Calculated properties

| formula | symmetry | functional | result |
|---|---|---|---|
| TiV₂B₆ | P6/mmm | r²SCAN | ε2 at 0.5 eV excluding the intraband (Drude) term 46; ε2 at 0.75 eV excluding the intraband (Drude) term 36; ε2 at 1 eV excluding the intraband (Drude) term 38; ε2 at 1.25 eV excluding the intraband (Drude) term 30; ε2 at 1.5 eV excluding the intraband (Drude) term 21; ε2 at 2 eV excluding the intraband (Drude) term 18 |
| Pd₇Cu₄Ga | P3̄m1 | r²SCAN | ε2 at 0.5 eV excluding the intraband (Drude) term 76; ε2 at 0.75 eV excluding the intraband (Drude) term 45; ε2 at 1 eV excluding the intraband (Drude) term 35; ε2 at 1.25 eV excluding the intraband (Drude) term 29; ε2 at 1.5 eV excluding the intraband (Drude) term 25; ε2 at 2 eV excluding the intraband (Drude) term 16 |
| Y₈Ge₃AsTe₃ | R3̄m | r²SCAN+rVV10 | ε2 at 3 eV excluding the intraband (Drude) term 9.0; ε2 at 5 eV excluding the intraband (Drude) term 8.8 |
| Ni₅Pt | P6̄2m | r²SCAN | ε2 at 3 eV excluding the intraband (Drude) term 11; ε2 at 5 eV excluding the intraband (Drude) term 5.7 |
| Hf₂FeCu | Fm3̄m | r²SCAN | ε2 at 0.5 eV excluding the intraband (Drude) term 73; ε2 at 0.75 eV excluding the intraband (Drude) term 36; ε2 at 1 eV excluding the intraband (Drude) term 26; ε2 at 1.25 eV excluding the intraband (Drude) term 22; ε2 at 1.5 eV excluding the intraband (Drude) term 17; ε2 at 2 eV excluding the intraband (Drude) term 16 |
| Sc2AlGe2 | P4/mbm | r²SCAN | ε2 at 0.5 eV excluding the intraband (Drude) term 33; ε2 at 0.75 eV excluding the intraband (Drude) term 29; ε2 at 1 eV excluding the intraband (Drude) term 22; ε2 at 1.25 eV excluding the intraband (Drude) term 22; ε2 at 1.5 eV excluding the intraband (Drude) term 22; ε2 at 2 eV excluding the intraband (Drude) term 25 |
| V₆GaAs | Pm3̄ | r²SCAN | ε2 at 3 eV excluding the intraband (Drude) term 22; ε2 at 5 eV excluding the intraband (Drude) term 9.8 |
| Ca₄PdAg₃ | Pmm2 | r²SCAN | ε2 at 0.5 eV excluding the intraband (Drude) term 38; ε2 at 0.75 eV excluding the intraband (Drude) term 30; ε2 at 1 eV excluding the intraband (Drude) term 21; ε2 at 1.25 eV excluding the intraband (Drude) term 18; ε2 at 1.5 eV excluding the intraband (Drude) term 18; ε2 at 2 eV excluding the intraband (Drude) term 10 |
| Sr₂NiO₃Cl | P4/nmm | r²SCAN+U | ε2 at 3 eV excluding the intraband (Drude) term 1.6; ε2 at 5 eV excluding the intraband (Drude) term 1.1 |
| Th₇Ir₃ | P6₃mc | r²SCAN | ε2 at 0.5 eV excluding the intraband (Drude) term 166; ε2 at 0.75 eV excluding the intraband (Drude) term 107; ε2 at 1 eV excluding the intraband (Drude) term 71; ε2 at 1.25 eV excluding the intraband (Drude) term 46; ε2 at 1.5 eV excluding the intraband (Drude) term 36; ε2 at 2 eV excluding the intraband (Drude) term 22 |
| Mg₆GaGe₂ | Immm | r²SCAN | ε2 at 0.5 eV excluding the intraband (Drude) term 36; ε2 at 0.75 eV excluding the intraband (Drude) term 11; ε2 at 1 eV excluding the intraband (Drude) term 6.1; ε2 at 1.25 eV excluding the intraband (Drude) term 2.8; ε2 at 1.5 eV excluding the intraband (Drude) term 1.9; ε2 at 2 eV excluding the intraband (Drude) term 2.4 |
| Ba₄Ge₅Si₂ | P2/m | r²SCAN | ε2 at 3 eV excluding the intraband (Drude) term 11; ε2 at 5 eV excluding the intraband (Drude) term 7.5 |
| SrGa₄Sn₂ | C2/c | r²SCAN | ε2 at 3 eV excluding the intraband (Drude) term 18; ε2 at 5 eV excluding the intraband (Drude) term 4.3 |
| LaPtAg | Pnma | r²SCAN | ε2 at 0.5 eV excluding the intraband (Drude) term 73; ε2 at 0.75 eV excluding the intraband (Drude) term 55; ε2 at 1 eV excluding the intraband (Drude) term 31; ε2 at 1.25 eV excluding the intraband (Drude) term 20; ε2 at 1.5 eV excluding the intraband (Drude) term 16; ε2 at 2 eV excluding the intraband (Drude) term 11 |
| Sc₃Ir₂Ga | P4/mmm | r²SCAN | ε2 at 0.5 eV excluding the intraband (Drude) term 49; ε2 at 0.75 eV excluding the intraband (Drude) term 48; ε2 at 1 eV excluding the intraband (Drude) term 36; ε2 at 1.25 eV excluding the intraband (Drude) term 32; ε2 at 1.5 eV excluding the intraband (Drude) term 35; ε2 at 2 eV excluding the intraband (Drude) term 18 |
| NbMnAu₂ | P4/mmm | r²SCAN | ε2 at 3 eV excluding the intraband (Drude) term 11; ε2 at 5 eV excluding the intraband (Drude) term 11 |